Calculations on MgNb₆In₂ (space group I4/mmm, No. 139) (spin-orbit: if heavy) with r2SCAN with the coupling to phonons yield a Sommerfeld constant from r2SCAN with any spin-orbit coupling correction included of 29.75 mJ/(mol K²).

Calculations on Mg₂B₂O (space group R3̄m, No. 166) (spin-orbit: if heavy) with r2SCAN with the coupling to phonons yield a Sommerfeld constant from r2SCAN with any spin-orbit coupling correction included of 2.58 mJ/(mol K²).

With Eliashberg theory (on r2SCAN's linear response, with PBEsol's spin-orbit correction), we obtain for Ni₇SbAs₂ (space group I4/mmm, No. 139) a Sommerfeld constant from r2SCAN with any spin-orbit coupling correction included of 20.15 mJ/(mol K²), a r2SCAN superconducting critical temperature from the anisotropic Eliashberg equations with any spin–orbit coupling (SOC) correction applied of 0.0 K, a λ_ep (r2SCAN, with any SOC correction) of 0.34, a T_c from the isotropic Eliashberg equations using r2SCAN with any SOC correction applied of 0.0 K, a product λ⟨ω²⟩ of EPC constant and mean square phonon frequency of 94.4 meV² and an ω_log (r2SCAN, with any SOC correction) of 12.8 meV.

With r2SCAN with the coupling to phonons, we obtain for Zr₂Si (space group I4/mcm, No. 140) a Sommerfeld constant from r2SCAN with any spin-orbit coupling correction included of 3.77 mJ/(mol K²).

With r2SCAN with the coupling to phonons, we obtain for ScTi₄N₅ (space group I4/mmm, No. 139) (spin-orbit: if heavy) a Sommerfeld constant from r2SCAN with any spin-orbit coupling correction included of 16.06 mJ/(mol K²).

Calculations on La6YCd (space group R32) (spin-orbit: if heavy) with r2SCAN with the coupling to phonons yield a Sommerfeld constant from r2SCAN with any spin-orbit coupling correction included of 68.04 mJ/(mol K²).

With r2SCAN with the coupling to phonons, we obtain for Zr₃InC₂ MAX phase a Sommerfeld constant from r2SCAN with any spin-orbit coupling correction included of 4.33 mJ/(mol K²).

Calculations on YO (space group R3̄m, No. 166) with r2SCAN with the coupling to phonons yield a Sommerfeld constant from r2SCAN with any spin-orbit coupling correction included of 0.93 mJ/(mol K²).

Calculations on HfTaN (space group P4/nmm, No. 129) with Eliashberg theory (on r2SCAN's linear response, with PBEsol's spin-orbit correction) yield a Sommerfeld constant from r2SCAN with any spin-orbit coupling correction included of 5.11 mJ/(mol K²), a r2SCAN superconducting critical temperature from the anisotropic Eliashberg equations with any spin–orbit coupling (SOC) correction applied of 5.5 K, an electron-phonon coupling constant of 0.65, an isotropic Eliashberg T_c of 4.1 K, a spread of the SC gap Δ(k) over the FS (r2SCAN, incl. any SOC correction) of 96 % and a r2SCAN London penetration depth λ_L in the clean limit, including any SOC correction of 53 nm.

Calculations on Nb₂MoB₂ (space group P4/mbm, No. 127) with r2SCAN with the coupling to phonons yield a Sommerfeld constant from r2SCAN with any spin-orbit coupling correction included of 3.76 mJ/(mol K²).

Calculations on Sc₃PS₂ (space group Immm, No. 71) with r2SCAN with the coupling to phonons yield a Sommerfeld constant from r2SCAN with any spin-orbit coupling correction included of 8.42 mJ/(mol K²).

With r2SCAN with the coupling to phonons, we obtain for Y₂Ni₂Ga (space group Immm, No. 71) a Sommerfeld constant from r2SCAN with any spin-orbit coupling correction included of 9.14 mJ/(mol K²).

With Eliashberg theory (on r2SCAN's linear response, with PBEsol's spin-orbit correction), we obtain for Ca₂Pd₃Sb₄ (space group I4/mmm, No. 139) a Sommerfeld constant from r2SCAN with any spin-orbit coupling correction included of 15.96 mJ/(mol K²), a r2SCAN superconducting critical temperature from the anisotropic Eliashberg equations with any spin–orbit coupling (SOC) correction applied of 2.6 K, an electron-phonon coupling constant of 0.70, an isotropic Eliashberg T_c of 2.2 K, a spread of the SC gap Δ(k) over the FS (r2SCAN, incl. any SOC correction) of 84 % and a r2SCAN London penetration depth λ_L in the clean limit, including any SOC correction of 71 nm.

Calculations on Mg₂BC (space group R3m, No. 160) (spin-orbit: if heavy) with r2SCAN with the coupling to phonons yield a Sommerfeld constant from r2SCAN with any spin-orbit coupling correction included of 3.50 mJ/(mol K²).

With r2SCAN with the coupling to phonons, we obtain for NbSi (space group Cmcm, No. 63) a Sommerfeld constant from r2SCAN with any spin-orbit coupling correction included of 4.49 mJ/(mol K²).

Calculations on LaPd₅ (space group P6/mmm, No. 191) with r2SCAN with the coupling to phonons yield a Sommerfeld constant from r2SCAN with any spin-orbit coupling correction included of 28.11 mJ/(mol K²).

Calculations on CuBeSi (space group F4̄3m, No. 216) (spin-orbit: if heavy) with r2SCAN with the coupling to phonons yield a Sommerfeld constant from r2SCAN with any spin-orbit coupling correction included of 3.30 mJ/(mol K²).

Calculations on CaRhIn (space group Pnma, No. 62) with r2SCAN with the coupling to phonons yield a Sommerfeld constant from r2SCAN with any spin-orbit coupling correction included of 4.88 mJ/(mol K²).